Computed values

Calculations on the (101) surface of magnesium metal (Mg) (I4/mmm) (Mg termination above Mg) with r2SCAN yield a surface formation energy of 0.66 J/m^2. In the lab, Mg (P63/mmc) shows a mean surface energy of 0.79 J/m².
With r2SCAN+rVV10, we obtain for the (001) surface of Cs₂CaH₄ (I4/mmm) a surface formation energy of 0.17 J/m^2.
Calculations on the (021) surface of NbSe5 (Cmcm) (ending in half a plane of Se over half a plane of Se and Se) with r2SCAN+rVV10 yield a surface formation energy of 0.21 J/m^2.
Calculations on the (101) surface of CaMnB₄ (Pbam) with r2SCAN yield a surface formation energy of 2.14 J/m^2.